compound, space group, system, method, result, observed
Mg8Ni2In, C2/m, -, DFT-r2SCAN, energy above the hull (EAH) 40 meV/atom; cohesive energy 2.38 eV per atom; N(E_F) 0.35 per eV per atom; band-structure Sommerfeld coefficient γ_band 9.1 mJ/(mol K²); ρ 3.40 g/cm^3, -
TaW, Cmme, -, DFT-r2SCAN, energy above the hull (EAH) 63 meV/atom; cohesive energy 8.01 eV per atom; N(E_F) 0.68 per eV per atom; band-structure Sommerfeld coefficient γ_band 3.22 mJ/(mol K²); ρ 17.98 g/cm^3; E_form (SOC) -0.040 eV per atom, -
LaPtAu, Imm2, -, DFT-r2SCAN, energy above the hull (EAH) 47 meV/atom; cohesive energy 5.34 eV per atom; N(E_F) 0.53 per eV per atom; band-structure Sommerfeld coefficient γ_band 3.78 mJ/(mol K²); ρ 12.58 g/cm^3; E_form (SOC) -0.972 eV per atom, -
Sc2Ir5Si3, Cmc2_1, -, DFT-r2SCAN, energy above the hull (EAH) 61 meV/atom; cohesive energy 6.74 eV per atom; N(E_F) 0.20 per eV per atom; band-structure Sommerfeld coefficient γ_band 4.8 mJ/(mol K²); ρ 12.66 g/cm^3; E_form (SOC) -0.953 eV per atom, -
YNiAu4, F-43m, -, PBEsol+DMFT, Sommerfeld coefficient γ 20.520 mJ/(mol K²), -
Sc2Pt3Cu4, C2/m, -, DFT-r2SCAN, energy above the hull (EAH) 95 meV/atom; cohesive energy 5.14 eV per atom; N(E_F) 0.43 per eV per atom; band-structure Sommerfeld coefficient γ_band 9.09 mJ/(mol K²); ρ 11.78 g/cm^3; E_form (SOC) -0.604 eV per atom, -
Na3LiPb2O6, C2/m, -, DFT-r2SCAN, phonon entropy at 50 K 18 J/(mol K); phonon entropy at 100 K 71 J/(mol K); phonon entropy at 200 K 186 J/(mol K); phonon entropy at 298 K 280 J/(mol K); phonon entropy at 600 K 470 J/(mol K); phonon entropy at 1000 K 619 J/(mol K), -
Ni, Fm-3m, -0.75% uniaxial strain along [111], PBEsol+DMFT, Sommerfeld coefficient γ 22.20 mJ/(mol K²), "unstrained Ni (Fm-3m): Sommerfeld coefficient = 7.3 mJ/(mol K²) (approximate, below 5 K)"